Calculated properties

Mg6Ni5Rh (Cmmm, orthorhombic)
functional: r²SCAN
net magnetic moment: 0.32 μB per formula unit

MnCd3Se4 (P-42m)
functional: HSE
magnetic moment: 0.00 μB/formula unit